rVV10 gives O in P3_221, No. 154 (remark: doubtful: it relaxed to a cell whose proportions differ from the given one's by over 8%) a volume of the conventional unit cell (9 atoms) of 107.5 Å³.
PBEsol gives Cs4CdPb3Br12 in Im-3m a volume of the conventional unit cell (40 atoms) of 1542 Å³ and a volume per atom of 38.54 Å³.
PBEsol predicts that MoP in Pnma, No. 62 has a volume of the conventional unit cell (Z = 4) of 113.2 Å³.
PBEsol gives B2 ScIr in Pm-3m, No. 221 a volume of the conventional unit cell (Z = 1) of 32.44 Å³ and a volume per atom of 16.22 Å³.
PBEsol predicts that WP in P-6m2 has a volume of the conventional unit cell of 28.49 Å³ and a number of atoms in the cell of 2.
r2SCAN predicts that MoB4 in P6_3/mmc, No. 194 has a volume of the conventional unit cell of 82.30 Å³ and a number of atoms in the cell of 10.
r2SCAN gives Li2HgZn2SnS6 in P-4, No. 81 a volume of the conventional unit cell (Z = 2) of 522.0 Å³.
r2SCAN gives SrTiSi4N7 in P6_3mc, No. 186 a volume of the conventional unit cell (Z = 2) of 282.1 Å³ and a volume per atom of 10.85 Å³.
HSE06 gives Sc3Cu2Zn in P4/mmm, No. 123 a volume of the conventional unit cell (Z = 1) of 107.5 Å³.
SevenNet-l3i5 (machine-learned potential) predicts that ordered In0.75Ga0.25Sb in P-43m, No. 215 has a volume of the conventional unit cell of 279.1 Å³, a number of atoms in the cell of 8 and a volume per atom of 34.89 Å³.
MEAM (force field) gives Pt3Al2 in P6_3/mmc, No. 194 a volume of the conventional unit cell (20 atoms) of 327.2 Å³ and a volume per atom of 16.36 Å³.
r2SCAN gives KAlTe2 in I4/mcm, No. 140 a volume of the conventional unit cell (16 atoms) of 524.2 Å³.
r2SCAN gives TaNbMo2Ir4Si4 in Pm (remark: doubtful) a volume of the conventional unit cell (12 atoms) of 174.3 Å³.
PET-MAD-S 1.6 (machine-learned potential) predicts that Ga3AlP3Sb in Pmm2 has a volume of the conventional unit cell of 178.1 Å³, a number of formula units Z of 1 and a volume per atom of 22.26 Å³.
PBEsol predicts that Pd2InCu3 in P4/mmm, No. 123 has a volume of the conventional unit cell of 83.85 Å³ and a number of atoms in the cell of 6.
optB88-vdW gives 1T-HfSe2 a volume of the conventional unit cell of 77.18 Å³, a number of formula units Z of 1 and a volume per atom of 25.73 Å³.
PBE predicts that CaZn3 in P63/mmc has a volume of the conventional unit cell (Z = 2) of 162.4 Å³.
r2SCAN predicts that Au3AsSe4 in Pmn21 has a volume of the conventional unit cell (16 atoms) of 403.8 Å³.
r2SCAN+U predicts that CoSO4 in I-4, No. 82 has a volume of the conventional unit cell (12 atoms) of 183.8 Å³ and a volume per atom of 15.32 Å³.
r2SCAN+D3 predicts that Ba2ZnSi2O7 in C2/c, No. 15 has a volume of the conventional unit cell (Z = 4) of 706.1 Å³.
HISS+SOC gives Ag2HgSnSe2Te2 in Fmm2, No. 42 a volume of the conventional unit cell of 980.4 Å³ and a number of formula units Z of 4.
r2SCAN predicts that SrMg3Zn2 in P6/mmm has a volume of the conventional unit cell of 424.3 Å³, a number of formula units Z of 3 and a volume per atom of 23.57 Å³.
PET-MAD-S 1.6 (machine-learned potential) gives RbTaBr6 in R-3m a volume of the conventional unit cell (hexagonal axes, Z = 3) of 820.9 Å³.
PBE gives Dy3FeGaS7 in P6_3, No. 173 a volume of the conventional unit cell (24 atoms) of 482.2 Å³ and a volume per atom of 20.09 Å³.
r2SCAN+rVV10 gives LiB in P6/mmm, No. 191 a volume of the conventional unit cell (4 atoms) of 45.32 Å³.
PBEsol predicts that In2VCS in P-6m2, No. 187 has a volume of the conventional unit cell of 92.79 Å³ and a number of atoms in the cell of 5.
PBE+D3(BJ) gives MoReS2Se2 in P-6m2 a volume of the conventional unit cell (6 atoms) of 107.7 Å³.
r2SCAN gives SrMgBiH in P3m1, No. 156 a volume of the conventional unit cell (Z = 1) of 99.08 Å³.
r2SCAN predicts that Mg2GdCu in I4/mmm, No. 139 has a volume of the conventional unit cell of 164.7 Å³ and a number of formula units Z of 2.
MACE-MPA-0+D3(BJ) (machine-learned potential) gives elpasolite Rb2KGaF6 in Fm-3m, No. 225 a volume of the conventional unit cell of 696.6 Å³ and a number of atoms in the cell of 40.
r2SCAN predicts that face-centered cubic Cu has a volume of the conventional unit cell of 46.00 Å³ and a number of atoms in the cell of 4.
mBEEF gives Ag2NiAl3 in P4/mmm, No. 123 a volume of the conventional unit cell (Z = 1) of 86.26 Å³.